Calculations on Zr2PCl2 (P-3m1) with r²SCAN+rVV10 yield a total magnetic moment per formula unit of 0.00 μB.
Calculations on the iron copper palladium telluride Fe2CuPdTe8 (C2/m) with DFT-HSE06 (remark: doubtful: the run may have ended in a false, metastable or unconverged electronic or spin state) yield a total magnetic moment per formula unit of 0.22 μB.
Calculations on the silver gallium niobium sulfide AgGaNb2S5 (Pmmm) with r²SCAN+rVV10 yield a total magnetic moment per formula unit of 0.00 μB.
Calculations on the lutetium iron aluminum oxide Lu2FeAlO6 (I4/m) with TPSS (remark: not the ground state) yield a total magnetic moment per formula unit of 1.0 μB.
Calculations on the zirconium tungsten boride Zr9W4B (P63/mmc) with DFT (LDA) yield a total magnetic moment per formula unit of 0.00 μB.
Calculations on KNaTeO3 (P63) with DFT-PBE yield a total magnetic moment per formula unit of 0.00 μB.
Calculations on intermetallic FeCoNi2 (F-43m) with DFT-PBE yield a total magnetic moment per formula unit of 5.58 μB.
With DFT-r2SCAN, we obtain for intermetallic La2Ru3Zn (R-3m) a total magnetic moment per formula unit of 0.00 μB.
Calculations on the lithium vanadium tungsten chloride LiVWCl6 (R3) with r²SCAN+U (remark: the magnetic order is undecided) yield a total magnetic moment per formula unit of 6.00 μB.
Calculations on the cadmium manganese oxide CdMn3O6 (R-3) with r²SCAN+U yield a total magnetic moment per formula unit of 11.0 μB.
Calculations on the cesium sulfide Cs2S (Pbca) with DFT-r2SCAN yield a total magnetic moment per formula unit of 0.00 μB.
With DFT-r2SCAN, we obtain for the potassium iridium oxide K4IrO4 (I4/m) a total magnetic moment per formula unit of 0.00 μB.
With r²SCAN+rVV10, we obtain for Zn(BF4)2 (P-3) a total magnetic moment per formula unit of 0.00 μB.
With rev-vdW-DF2, we obtain for TiNb2WO10 (P21/m) a total magnetic moment per formula unit of 0.00 μB.
Calculations on Pb2(VO)3(SeO3)5 (Pnma) with revPBE (remark: it relaxed far from the starting structure; in its own antiferromagnetic order) yield a total magnetic moment per formula unit of 0.00 μB.
With DFT-r2SCAN, we obtain for GeSi3 (Pna21) a total magnetic moment per formula unit of 0.00 μB.
With r²SCAN+rVV10, we obtain for intermetallic Ti2Ni2In (P4/mbm) a total magnetic moment per formula unit of 0.00 μB.
With PBE+U, we obtain for FeVO(PO4) (C2/c) a total magnetic moment per formula unit of 0.00 μB.
Calculations on intermetallic Ti4NbIn5 (P4/mmm) with DFT-r2SCAN yield a total magnetic moment per formula unit of 0.00 μB.
With DFT-PBEsol, we obtain for Ca7Ru3 (P63mc) a total magnetic moment per formula unit of 0.00 μB.
Calculations on intermetallic Hf8Cu5Pb2 (Cmmm) with DFT-r2SCAN yield a total magnetic moment per formula unit of 0.00 μB.
With DFT-r2SCAN, we obtain for TiTeSe (P3m1) a total magnetic moment per formula unit of 0.00 μB.
Calculations on the thulium gold germanide TmAuGe (P63mc) with DFT-r2SCAN (remark: 4f moments left out) yield a total magnetic moment per formula unit of 0.00 μB.
With r²SCAN+rVV10, we obtain for intermetallic MnGa4 (Im-3m) a total magnetic moment per formula unit of 0.00 μB.